First-principles data

crystal & space group & functional & elastic shear modulus [GPa] & Young's modulus of elasticity [GPa] & Poisson's ratio ν & crystal density [g/cm^3] & bulk modulus (K) [GPa] & Ranganathan–Ostoja-Starzewski anisotropy index \\
\hline
LaNiGa2 & Cmmm & r2SCAN & 48.8 & 124 & 0.27 & 7.09 & 90.3 & 0.42 \\
La2RhPtGe4 & Amm2 & r2SCAN & 44.3 & 117 & 0.32 & 8.60 & 106 & 0.18 \\